When VSnSe4 in P2/m is calculated with r2SCAN, the net magnetic moment is 0.00 μB/formula unit.
We ran vdW-DF-cx on Rb<sub>2</sub>Ba<sub>3</sub>Sr<sub>8</sub>Te<sub>12</sub> in R-3m, No. 166 and found that its net moment is 0.00 μB/formula unit.
When CaNpBr6 in C2/m is calculated with r2SCAN+rVV10, the total magnetic moment per formula unit is 0.00 μB.
When Sr2TaTcO6 in Fm-3m is calculated with r2SCAN, the total magnetic moment is 2.0 μB per formula unit.
We ran rev-vdW-DF2 on AuBrCl<sub>2</sub> in C2/c, No. 15 and found that its total magnetic moment is 0.00 μB/formula unit.
When NiAl<sub>2</sub> in Fm-3m, No. 225 is calculated with PBEsol, the magnetic moment is 0.00 μB per formula unit.
When HgCd2Br4Cl2 in R-3m is calculated with r2SCAN+rVV10, the net moment is 0.00 μB per formula unit.
When Sc3Ti2Sn3 in P63/mcm is calculated with PBE, the net moment per formula unit is 0.00 μB.